{"formula": "MgAlCrO4", "sg": "Imma", "xc": "HSE06", "electronic permittivity": 3.43, "refractive index": 1.85, "birefringence": 0.112, "reflectance below the gap": 0.089, "electronic polarisability [Å³ per formula unit]": 7.41}
{"formula": "manganese carbodiimide", "sg": "R-3m, rhombohedral", "xc": "r²SCAN shifted to the HSE06 gap", "onset of direct absorption at 1 per μm [eV]": 3.86, "calculated onset above band gap [eV]": 0.54, "onset of direct absorption at 10 per μm [eV]": 4.31, "direct absorption at 589 nm [per μm]": 0.00, "efficiency of an ideal solar cell 0.5 μm thick by direct absorption [%]": 0.1}